formula & symmetry & case & functional & remark & result \\
\hline
SmKP2S7 & P21/c, No. 14 & - & r²SCAN & - & mean Bader charge on potassium atoms 0.86 e; mean Bader charge on samarium atoms 1.98 e; mean Bader charge on phosphorus atoms 1.65 e; mean Bader charge on sulfur atoms -0.88 e \\
Ni3Rh3Pt2 & Pmmm & - & r²SCAN & - & density of states at the Fermi level 1.04 per eV per atom \\
Ta2Ir5RuSi4 & I4/mmm & - & TM & doubtful: it includes the strain energy of another functional's geometry & E_f -0.68 eV atom⁻¹ \\
HgYRbTe3 & Cmcm, No. 63 & - & r²SCAN+rVV10 & - & EFG Vzz (Rb) -0.48 ×10²¹ V/m²; Rb quadrupolar asymmetry parameter ηQ 0.81; abs(CQ) for Rb 1.54 MHz; highest-frequency Rb NQR line 0.850 MHz; EFG Vzz (Y) 4.13 ×10²¹ V/m²; Y quadrupolar asymmetry parameter ηQ 0.26 \\
ZnCd5S4Te2 & P3m1, No. 156 & Se_Te defect (site 2 of 2), substitution level 1/8 & AM05 & - & calculated HOMO-LUMO gap 0.041 eV \\
Bi4Au3ThLaBa & Cc, No. 9 & temperature: 300, bands: hse06, carriers: holes, doping: 19 & AMSET without the carriers' screening of phonons (r²SCAN's bands fitted to HSE06's, with spin-orbit coupling) & - & μh (AMSET, 300 K) 129 cm² V⁻¹ s⁻¹; AMSET hole mobility along the second-best axis at room temperature 122 cm² V⁻¹ s⁻¹; relative contribution of polar optical phonons to hole scattering in the pure crystal at room temperature 96 %; hole POP scattering rate at room temperature (undoped crystal) 18.2 per ps; μh (p = 10¹⁹ cm⁻³, 300 K, AMSET) 97 cm² V⁻¹ s⁻¹; σ (p = 10¹⁹ cm⁻³, 300 K, AMSET) 155 S/cm \\
VLiPO4 & Cmcm, No. 63 & at T = 600 K & r²SCAN+U & - & percentage ratio of third-order to harmonic forces under classical thermal sampling 21; 4ph percentage of the scattering rate of heat-carrying modes 14; 100 × κC/(κP + κC) 10 \\
CdRu2Y3 & P4/mmm, No. 123 & - & PET-OMat-S (machine-learned potential) & - & Hill shear modulus 30.09 GPa; E_VRH 79.47 GPa; C11 153.8 GPa; C12 55.18 GPa; C13 44.68 GPa; C33 92.05 GPa \\
Sr3ZrV2O9 & C2 & - & r²SCAN+U shifted to the HSE06 gap & - & zero-frequency electronic refractive index 2.21; ε∞ 4.91; index of refraction n for 589 nm light 2.35; birefringence in the long-wavelength limit 0.067; birefringence Δn at 589 nm 0.095; direct-transition absorption onset at α = 1 × 10⁴ cm⁻¹ 2.93 eV \\
CdYbRb2As2 & P-4m2, No. 115 & - & r²SCAN+rVV10 & - & EFG Vzz (As) -16.3 ×10²¹ V/m²; As quadrupolar asymmetry parameter ηQ 0.82; abs(CQ) for As 123 MHz; highest-frequency As NQR line 67.8 MHz \\
HgAsP & P3m1, No. 156 & - & r²SCAN + spin-orbit coupling & The undoped crystal's own electrons and holes change the coefficient by 10 μV/K or more up to 10¹⁹ per cm³ at 600 K and up to 10¹⁹ at 900 K, and the second set's often at heavier doping and lower temperature too. Those values, of which some even have their sign reversed, hang on the gap, and on giving electrons and holes the same relaxation time. r2SCAN usually makes a gap too narrow. HSE06 gives these bands a gap of 0.61 eV & intrinsic thermopower at room temperature -257 μV/K; intrinsic thermopower at 600 K -163 μV/K; intrinsic thermopower at 900 K -129 μV/K \\
In8Pd6Mg & R-3, No. 148 & - & r²SCAN & - & reflectance dip wavelength 470 nm; reflectivity at the dip wavelength 53 % \\